Q: What does DFT-HSE06 give for double perovskite OsLa2LiO6?
A: The calculated energy band gap is 2.40 eV.

Q: What does DFT-PBEsol give for Al3InB2N6 [P3m1, No. 156] (at 10 GPa)?
A: The calculated energy band gap is 1.10 eV.

Q: What does DFT-r2SCAN give for Sc3Ru2PdSn3 intermetallic [P-62m, No. 189]?
A: The calculated energy band gap is 0.00 eV.

Task: estimate the DFT-PBEsol result for potassium hafnium nitride (KHf2N3) [P-3m1, No. 164].
Answer: calculated energy band gap 1.69 eV

Q: What does DFT (LDA) give for ScHfGa6 intermetallic [P4/mmm, No. 123]?
A: The calculated energy band gap is 0.00 eV.

Q: What does DFT-HSE06 give for Rb6AsP [P-6m2]?
A: The calculated energy band gap is 0.44 eV.

Task: estimate the DFT-HSE06 result for AmI5 [Cm].
Answer: calculated energy band gap 0.83 eV

Q: What does AM05 give for Co2Se3 [P21/m] (-0.5% uniaxial strain along [001])?
A: The calculated energy band gap is 0.00 eV.

Q: What does DFT-HSE06 give for YCuMgSe3 [Cmcm]?
A: The calculated energy band gap is 1.86 eV.

Q: What does PBEsol+SOC give for EuFCl [P4/nmm] (+2% uniaxial strain along [001])?
A: The calculated energy band gap is 0.23 eV.

Task: estimate the DFT-HSE06 result for sodium cobalt selenide (Na2CoSe2) [Ibam, No. 72].
Answer: calculated energy band gap 3.00 eV

Task: estimate the HSE06+D3(BJ) result for B4NP2As [Pmm2, No. 25] (at 1 GPa).
Answer: calculated energy band gap 0.00 eV

Task: estimate the DFT-r2SCAN result for zirconium iridium silicide (Zr2Ir3Si4) [Cmce, No. 64].
Answer: calculated energy band gap 0.00 eV

Q: What does HSE12+SOC give for B2 MgAu [Pm-3m, No. 221] (+1.5% (001) biaxial strain)?
A: The calculated energy band gap is 0.00 eV.

Q: What does DFT-r2SCAN give for an IrRb2O2F4(110) slab [C2/m, No. 12] (20.7 Å thick)?
A: The calculated energy band gap is 0.22 eV.

Task: estimate the MGGAC result for YPSe [P21/m, No. 11].
Answer: calculated energy band gap 0.00 eV

Q: What does GW (G₀W₀@r2SCAN) give for KBeP [P-6m2]?
A: The calculated energy band gap is 2.31 eV.

Task: estimate the DFT-r2SCAN result for lithium lead indium oxide (LiPb2InO6) [R3, No. 146].
Answer: calculated energy band gap 0.93 eV

Q: What does WC give for hafnium nickel germanide (HfNiGe2) [Pmn21, No. 31] (+3% (100) biaxial strain)?
A: The calculated energy band gap is 0.00 eV.

Q: What does DFT-r2SCAN give for lanthanum gold gallium silicide (La2Au4GaSi3) [P-4m2, No. 115]?
A: The calculated energy band gap is 0.00 eV.

Task: estimate the DFT-HSE06 result for Al3Si2N3O4 [I-4m2, No. 119].
Answer: calculated energy band gap 0.00 eV

Task: estimate the r2SCAN+rVV10 result for Tl8I4Br3F [C2/m].
Answer: calculated energy band gap 1.81 eV

Task: estimate the DFT-r2SCAN result for iron manganese boride (Fe2MnB2) [P4/mbm, No. 127].
Answer: calculated energy band gap 0.00 eV

Q: What does rVV10 give for Y2GeCl2 [C2/m, No. 12] (remark: doubtful: the gap is so narrow that the bands may be crossed or inverted)?
A: The calculated energy band gap is 0.02 eV.

Task: estimate the r2SCAN+rVV10 result for CuCdSi3As5 [Fdd2].
Answer: calculated energy band gap 0.36 eV

Q: What does DFT-r2SCAN give for francium rubidium mercury fluoride (FrRb2HgF6) [P21/c, No. 14]?
A: The calculated energy band gap is 0.41 eV.

Q: What does HSE06+D3 give for Ga2InTeSe2 [P3m1, No. 156] (+1% (0001) biaxial strain)?
A: The calculated energy band gap is 0.79 eV.

Task: estimate the DFT-HSE06 result for calcium tungsten nitride (Ca3WN3) [Cmcm, No. 63].
Answer: calculated energy band gap 0.00 eV

Q: What does DFT-r2SCAN give for PtSiO4 [Pnc2]?
A: The calculated energy band gap is 1.57 eV.

Q: What does DFT-HSE06 give for LaCoGa5 [P4/mmm]?
A: The calculated energy band gap is 0.00 eV.

Task: estimate the DD-r2SCANH result for Al2Ga3PAs4 [R3m, No. 160].
Answer: calculated energy band gap 2.05 eV

Task: estimate the DFT-HSE06 result for potassium mercury oxide (K2HgO2) [I4/mmm, No. 139].
Answer: calculated energy band gap 3.50 eV